CuAu-ordered CuInTe2 (space group P-4m2) / r2SCAN+rVV10 / energy above hull: 0.0 meV/atom / cohesive energy: 3.28 eV/atom / density: 6.03 g/cm³ / formation energy with spin-orbit coupling: -0.322 eV/atom [measured: CuInTe2 (I-42d): cohesive energy = 2.78 eV per atom (mass spectrometry), formation enthalpy = -107.1 kJ/mol; CuInTe2 (chalcopyrite, I-42d): density = 6.1 g/cm³]